Simulation summary

Compound; Space group; Theory; Rh magnetic moment [μ_B]
Zn2RhF8; C2/m; r²SCAN; 0.56